Calculated properties

Ni4Cu3Zn (space group I4/mmm), indium replacing zinc (In_Zn), site fraction 1/4 by BEEF-vdW -> electronic DOS in a window of about ±0.4 eV centered on the Fermi energy 1.084 states/eV per atom
HfNb2Mo3 (space group Cmmm) by HSE06 -> lowest zone-center optical phonon frequency (negative if imaginary) 109.5 cm-1
Sc2ZrNbO (space group P4/mmm) by r²SCAN -> λ at the reflectance dip 480 nm, dip reflectance 51 %
LaNiCu (space group P-6m2) by r²SCAN -> K0 82 GPa